DFT results

Formula	Space group	Theory	Remark	Magnetic moment [μB per formula unit]
TiCu	Pmma	DFT-PBE	-	0.00
Pt5Cd2AlSi7	Imm2	DFT-r2SCAN	-	0.00
CaRuO4	I4_1/a	DFT-PBEsol	-	0.00
Fe3Co14Ni6B6	R-3m	DFT-r2SCAN	-	30.59
CuInSeS	I2_12_12_1	r2SCANh	-	0.00
Na2MnAsCl	P4/nmm	DFT-PBE	-	0.00
Ni6Rh7	R-3m	DFT-r2SCAN	-	10.15
ErAuH2F2	R3m	PBE+D3(BJ)	another spin order may be lower	2.81